Computed values

AlAs (aluminium arsenide), H interstitial defect next to a H interstitial defect / HSE06 / pair binding energy (Hᵢ′ + Hᵢ• ⇌ (Hᵢ-Hᵢ)×, energy cost of separating the pair) 1.98 eV
cubic FeH₃ (iron trihydride) in Pm3̄m / r2SCAN / mean Fe Bader volume 8.8 Å3 / mean H Bader volume 3.4 Å3
tetragonal Y₅Zn₂Te in I4/mcm / r2SCAN / D(E_F) with spin-orbit interaction 0.64 per eV per atom
rhombohedral AuRhSe₂ in R3̄m / HSE06 / calculated bandgap 0.84 eV